{"compound": "FeCo4Pt5", "space_group": "Pmmm, #47", "method": "r²SCAN-L", "total magnetic moment per formula unit [μB]": 12.31}
{"compound": "Heusler FeCo2Ge", "method": "WC", "total magnetic moment per formula unit [μB]": 5.44}
{"compound": "titanium nitride (TiN)", "space_group": "P-6m2, #187", "method": "OFR2", "remark": "another spin order may be lower", "total magnetic moment per formula unit [μB]": 0.65}
{"compound": "diaboleite (H4Pb2CuO4Cl2)", "method": "LC-ωPBE", "remark": "other calculations of this phase find no net moment", "total magnetic moment per formula unit [μB]": 1.00}
{"compound": "La4Ni3O8", "space_group": "I4/mmm", "method": "r²SCAN+U", "total magnetic moment per formula unit [μB]": 0.00}
{"compound": "CsBi2CuSe4", "space_group": "Cmc21", "method": "DFT (PBE)", "total magnetic moment per formula unit [μB]": 0.00}
{"compound": "MnAu5", "space_group": "P-62m", "method": "DFT (r2SCAN)", "total magnetic moment per formula unit [μB]": 0.00}
{"compound": "zinc blende cobalt mononitride", "method": "DFT (r2SCAN)", "total magnetic moment per formula unit [μB]": 0.00}